First-principles data

At the r2SCAN+rVV10 level, In2MgS4 (R-3m, No. 166) shows a number of electrons in occupied 5s states per In atom of 0.9, a centroid of the occupied In 5s PDOS (E_VBM = 0) of -6.47 eV, a number of electrons in occupied 5p states per In atom of 1.5, a number of electrons in occupied 3p states per S atom of 4.8 and a centroid of the occupied S 3p PDOS (E_VBM = 0) of -2.26 eV. At the r²SCAN level, Al3B3As4Sb2 (P3m1, No. 156) (ε_biax = +1.5% in the (0001) plane) shows a lowest q = 0 optical phonon frequency ν_opt (minus sign if imaginary) of 44.39 cm-1. According to HSE06, MoAlO4 (Cmmm, No. 65) has a highest Mo on-site moment magnitude within atom-centered spheres of 0.48 μB. At the r2SCAN + spin-orbit coupling level, Ga2NaBr3 (I4/mmm, No. 139) shows a spin-splitting energy ΔE (VB) of 0.00 meV, a spin-splitting parameter α of the valence band of 0.00 eV Å, a conduction-electron spin splitting of 0.00 meV and a conduction-band spin-splitting constant α of 0.00 eV Å. According to PET-MAD-S 1.6 (machine-learned potential), In2GaAlSb4 (Pmm2) has a polycrystalline shear modulus in the Voigt-Reuss-Hill approximation of 24.34 GPa, a VRH Young's modulus of 62.03 GPa, a VRH Poisson's ratio of 0.274, a Vickers hardness (empirical model) of 3.675 GPa, a polycrystalline longitudinal sound velocity of 3.852 km/s and a transverse sound velocity v_t of the polycrystalline aggregate of 2.149 km/s. At the BEEF-vdW level, Bi substituting for S in AgPS (Pnma) (1 in 8) (remark: doubtful: it includes the strain energy of another functional's geometry) shows a substitution energy of 1.6 eV. At the r²SCAN level, NiCeLaSe4 (P2_1/m, No. 11) shows an average volume per atom of 24 Å3/atom. At the r²SCAN level, CeLi3Sb2 (P-3m1, No. 164) (calculated at 600 K) shows a size of cubic forces relative to harmonic forces in per cent for classical thermal motion of 28, a percent 4-phonon contribution to τ⁻¹ of heat-carrying phonons of 27 and an off-diagonal contribution to lattice thermal conductivity in percent of 8. According to r2SCAN+rVV10, ClO2 (Pbca, No. 61) has a m_e* (DOS) of 16 m₀, an effective conduction band density of states (300 K) of 1.6e+21 cm⁻³, a CB1–CB2 separation of 0.00 eV, a hole mass of 2.4 m₀, a hole DOS effective mass of 2.5 m₀ and an effective DOS N_v (T = 300 K) of 9.6e+19 cm⁻³. At the HSE06 level, Ag2CuBrCl2 (Cmc21) shows a calculated direct band gap of 2.36 eV and a calculated band-gap energy (incl. SOC) of 2.29 eV. At the r²SCAN level, WTaNaN4 (P-1, No. 2) shows a calculated E_gap of 1.4 eV. According to r²SCAN, a defect pair of Sb at a substitutional site and Au at a substitutional site in diamond cubic Si (remark: at or just beyond a band edge in HSE06) has a double acceptor level (1−/2−) above E_v of 0.97 eV. According to HSE06 + spin-orbit coupling, conduction electrons in Al2CuAgS4 (I-42m, No. 121) has an absolute Seebeck coefficient S(T = 300 K) at doping level N = 1e+18 cm⁻³ of -318 μV K⁻¹, an absolute Seebeck coefficient S(T = 300 K) at doping level N = 1e+19 cm⁻³ of -139 μV K⁻¹ and an absolute Seebeck coefficient S(T = 300 K) at doping level N = 1e+20 cm⁻³ of -37 μV K⁻¹. At the HSE06 level, N at an interstitial site in a-O57.14Al28.57Mg14.29 (⟨…⟩ over sites) (remark: this method missed its lab check; a learned potential made the glass) shows an ε_vert(+1→0) − E_VBM of 4.50 eV, an energy separation from the vertical +1 → 0 level up to the conduction band edge of 0.64 eV, an ε_vert(0→+1) − E_VBM of 0.01 eV, an energy separation from the vertical 0 → +1 level up to the conduction band edge of 5.14 eV, an ε_vert(-1→0) − E_VBM of 0.39 eV and an energy separation from the vertical -1 → 0 level up to the conduction band edge of 4.82 eV. According to r2SCAN+rVV10, the 121Sb Mössbauer effect in Na3SbTe3 (P2_13, No. 198) has a Sb isomer shift δ (vs. InSb) of -3.99 mm/s, a quadrupole coupling eQV_zz at the Sb site of 6.19 mm/s, a V_zz(Sb) of -14.1 ×10²¹ V/m² and an EFG asymmetry parameter η at the Sb site of 0.00. According to r2SCAN+rVV10, C14H13AuCl2N4O2 (P-1) has a calculated direct band gap of 1.92 eV and a calculated band-gap energy (incl. SOC) of 1.92 eV.